According to GGA-PBEsol, Co7Nb2 in C2/m, monoclinic (-0.8% biaxial strain in the (100) plane) has a longest Co bond length in the first coordination shell of 2.747 Å and an ε_zz (z normal to the (100) plane) of 1.056 %. At the r²SCAN level, CoFe2Ni3Pt2 in Pmmm, orthorhombic (at 16 GPa) shows a longest Co bond length in the first coordination shell of 2.550 Å and a relative volume change of -6.141 %.